DFT results

Compound & Space group & Theory & Percentage of solar radiation absorbed by an opaque slab [%] & Luminous transmittance of a 10 nm thick film [%] & Width of the energy range where the principal components of Re ε differ in sign [eV] & Average interband contribution to Im(ε) in the 800–2500 nm range \\
\hline
orthorhombic TiPdGe & No. 62 & r²SCAN & 43 & 21 & 0.00 & 41 \\
triclinic C$_{16}$H$_6$CuN$_8$ & No. 2 & r2SCAN+rVV10 & 88 & 88 & 0.21 & 2.2 \\
NaCuTeSe3 & P21/m & r2SCAN+rVV10 & 57 & 25 & 0.03 & 6.3 \\
triclinic ordered Hg$_{0.5}$Zn$_{0.5}$F$_3$ & No. 2 & r²SCAN & 72 & 67 & 0.00 & 9.7 \\
tetragonal dicopper selenide & No. 90 & r²SCAN & 68 & 54 & 0.00 & 8.2 \\
rhombohedral silver gallium ditelluride & No. 160 & r2SCAN+rVV10 & 71 & 64 & 0.09 & 5.6 \\
HfZrAs2Te2 & Imm2 & r²SCAN & 56 & 36 & 0.00 & 20 \\
orthorhombic SrCu$_2$SeS & No. 63 & r²SCAN & 69 & 50 & 0.00 & 4.8 \\